With r2SCAN + spin-orbit coupling, we obtain for holes in Zn4InAs3 [R-3m] (remark: The undoped crystal's own electrons and holes change the coefficient by 10 μV/K or more up to 10²¹ per cm³ at 300 K, up to 10²¹ at 600 K and up to 10²¹ at 900 K, and the second set's often at heavier doping and lower temperature too. Those values, of which some even have their sign reversed, hang on the overlap, and on giving electrons and holes the same relaxation time. r2SCAN can close a real gap. HSE06 gives these bands no gap) a Seebeck coefficient at 300 K (doping 1e+18 per cm³) of -6 μV/K, a Seebeck coefficient at 300 K (doping 1e+19 per cm³) of -6 μV/K and a Seebeck coefficient at 300 K (doping 1e+20 per cm³) of -5 μV/K. With HSE06 + spin-orbit coupling, we obtain for holes in AgNbO3 [Cmcm] a Seebeck coefficient at 300 K (doping 1e+18 per cm³) of 620 μV/K, a Seebeck coefficient at 300 K (doping 1e+19 per cm³) of 426 μV/K, a Seebeck coefficient at 300 K (doping 1e+20 per cm³) of 261 μV/K and a Seebeck coefficient at 300 K (doping 1e+21 per cm³) of 160 μV/K.